Computed values

Compound	Space group	Case	Method	Sommerfeld constant [mJ/(mol K²)]
La3ZrIr2Rh2	P4mm, #99	-	PBEsol+DMFT	11.464
W6CoMn2Ni3	P4mm, #99	-	PBEsol+DMFT	69.02
NbSn3S5Se3	Cm, #8	-	PBEsol+DMFT	17.35
TiCo2Ge	Fm-3m, #225	biaxial ε∥ = +1%, (110) plane	PBEsol+DMFT	26.280
IrPd	P-6m2, #187	-	PBEsol+DMFT	8.022
TiSnSe2Te2	P2/m, #10	ultrathin sheet, number of layers: 1	PBEsol+DMFT	3.552
Ti2Ir2Co2CdGa	P-4m2, #115	-	PBEsol+DMFT	12.184
InMoN2	Pmm2	-	PBEsol+DMFT	4.460
ScZrNi4Ga2	Amm2, #38	-	PBEsol+DMFT	15.608
ZrVS2	Pmma, #51	in the ZrTiS2 lattice	PBEsol+DMFT	23.484
HfNbAu	P4/nmm	(100) surface, 3.4 Å film	PBEsol+DMFT	5.676
VCrMnSi	F-43m, #216	-	PBEsol+DMFT	17.908
CoPtPdNi	I-4m2	-	PBEsol+DMFT	119.72
Zr3PtRh2Zn3	P-62m, #189	-	PBEsol+DMFT	16.047
VNi	Cmmm, #65	-	PBEsol+DMFT	6.364
Pt2NiAl3	P-4m2, #115	-	PBEsol+DMFT	9.558